DFT results

compound; symmetry; method; result
SnSi5C6; P31m; r²SCAN; "conventional cell volume 133.6 Å³; number of formula units Z 1; volume per atom 11.13 Å³"
Ge3O4; Pbam; PBEsol; "conventional cell volume (Z = 2) 180.4 Å³; volume per atom 12.88 Å³"
GaBAs2; I-42d; PBEsol; conventional cell volume (Z = 4) 281.7 Å³
RbBa7Sc4Nb4O24; Cm; r²SCAN; conventional cell volume (160 atoms) 2246 Å³
TiNiAl6; C2; HSEsol; "conventional cell volume (Z = 6) 701.1 Å³; volume per atom 14.61 Å³"
Sr8NiSi; P4/nmm; r²SCAN; "conventional cell volume (20 atoms) 914.0 Å³; volume per atom 45.70 Å³"
Ti2CoGa; P4/mmm; PBEsol; "conventional cell volume 55.53 Å³; number of atoms in the cell 4"
CsKMgSe2; P-4m2; SevenNet-0+D3(BJ) (machine-learned potential); "conventional cell volume 173.1 Å³; number of formula units Z 1"
KLi2SbSe4; I-42m; PET-OMat-S (machine-learned potential); "conventional cell volume (16 atoms) 456.0 Å³; volume per atom 28.50 Å³"
Rb5SmO4; Pmmn; r2SCAN+rVV10; "conventional cell volume 502.2 Å³; number of formula units Z 2"
La2Y68Hf3Mo11O144; P1; r²SCAN; conventional cell volume (Z = 1) 3085 Å³
2H-AlN; -; AM05; "conventional cell volume 42.06 Å³; number of atoms in the cell 4"